According to r²SCAN, tetragonal RhCuCaF₆ (P4₂nm) has a stiffness coefficient c11 of 97.5 GPa, a stiffness coefficient c12 of 80.3 GPa, a stiffness coefficient c13 of 77.3 GPa, a stiffness coefficient c33 of 143 GPa, a stiffness coefficient c44 of 15.1 GPa and a stiffness coefficient c66 of 50.7 GPa.

According to r2SCAN+rVV10, triclinic C₂₂H₂₀CuN₄O₆ (P1̄) has a stiffness coefficient c44 of 3.3 GPa, a stiffness coefficient c55 of 9.0 GPa, a stiffness coefficient c66 of 21.5 GPa, a stiffness coefficient c14 of 0.8 GPa, a stiffness coefficient c15 of 2.7 GPa and a stiffness coefficient c16 of -0.5 GPa.